Computed values

- LuPd2Cu2 [Cmmm], spin-orbit: if heavy: the Boltzmann equation for a metal (on r2SCAN's electron-phonon coupling, with PBEsol's spin-orbit correction) r2SCAN electron-phonon resistivity at 300 K, SOC-corrected where applicable 12.06 micro-ohm cm, lowest principal value of ρ_e-ph at 300 K from r2SCAN with any correction for spin-orbit interaction 8.78 micro-ohm cm, ρ_max/ρ_min over directions (r2SCAN, SOC-corrected where applicable) 1.91, conduction-electron mean free path at 300 K calculated with r2SCAN plus any correction for spin-orbit interaction 17.0 nm, r2SCAN Drude scattering time τ of electrons at 300 K, including any SOC correction 22.7 fs, line resistivity at 8 nm linewidth and 300 K (square cross-section, r2SCAN with any spin-orbit coupling correction) 16.7 micro-ohm cm